We ran derived from diffusion Monte Carlo on cohesion (with LDA's fixed nodes) and from the RPA on formation and cohesion (on r²SCAN's orbitals) on orthorhombic SrS₃ (Aea2) and found that its RPA underbinding in the cohesive energy is 0.14 eV atom⁻¹.
When zinc-blende BeTe is calculated with derived from diffusion Monte Carlo on cohesion (with LDA's fixed nodes) and from the RPA on formation and cohesion (on r²SCAN's orbitals), the RPA underbinding in the cohesive energy is 0.13 eV atom⁻¹.
We ran derived from diffusion Monte Carlo on cohesion (with LDA's fixed nodes) and from the RPA on formation and cohesion (on r²SCAN's orbitals) on orthorhombic ordered Ba₀.₅Sr₀.₅Al₂O₄ (Imm2) and found that its RPA underbinding in the cohesive energy is 0.26 eV atom⁻¹.